La2CuGa10 in I4/mmm, #139 by DFT (r2SCAN) => reflectance (450 nm) 64 %, reflectance (550 nm) 63 %, reflectance (633 nm) 64 %, reflectance (650 nm) 65 %
Sc4CSb2 in I4/mmm, #139 by DFT (r2SCAN) => reflectance (450 nm) 38 %, reflectance (550 nm) 34 %, reflectance (633 nm) 33 %, reflectance (650 nm) 33 %
LaCu3Zn2 in Cmcm, #63 by DFT (r2SCAN) => reflectance (450 nm) 52 %, reflectance (550 nm) 61 %, reflectance (633 nm) 61 %, reflectance (650 nm) 62 %
Sc8Si3Te4Se in R-3m, #166 by DFT (r2SCAN) => reflectance (450 nm) 38 %, reflectance (550 nm) 36 %, reflectance (633 nm) 44 %, reflectance (650 nm) 44 %
RhIr3Ga4 in P4/mmm, #123 by DFT (r2SCAN) => reflectance (450 nm) 47 %, reflectance (550 nm) 46 %, reflectance (633 nm) 48 %, reflectance (650 nm) 48 %
CrMnPtZn in F-43m by DFT (r2SCAN) => reflectance (450 nm) 46 %, reflectance (550 nm) 46 %, reflectance (633 nm) 46 %, reflectance (650 nm) 46 %
Y2PtAl6Ge4 in R-3m by DFT (r2SCAN) => reflectance (450 nm) 43 %, reflectance (550 nm) 52 %, reflectance (633 nm) 52 %, reflectance (650 nm) 50 %
NdPdTl in P-62m, #189 by DFT (r2SCAN) => reflectance (450 nm) 51 %, reflectance (550 nm) 49 %, reflectance (633 nm) 55 %, reflectance (650 nm) 54 %
Ta5Cr4Mn in P4/mmm, #123 by DFT (r2SCAN) => reflectance (450 nm) 55 %, reflectance (550 nm) 53 %, reflectance (633 nm) 52 %, reflectance (650 nm) 52 %
CaLaNi2Sb2 in P6_3/mmc, #194 by DFT (r2SCAN) => reflectance (450 nm) 31 %, reflectance (550 nm) 38 %, reflectance (633 nm) 47 %, reflectance (650 nm) 47 %
Ti8AlC4 in I4/m, #87 by DFT (r2SCAN) => reflectance (450 nm) 42 %, reflectance (550 nm) 46 %, reflectance (633 nm) 47 %, reflectance (650 nm) 47 %
Y2HfRh5B2 in P4/mbm, #127 by DFT (r2SCAN) => reflectance (450 nm) 41 %, reflectance (550 nm) 45 %, reflectance (633 nm) 48 %, reflectance (650 nm) 49 %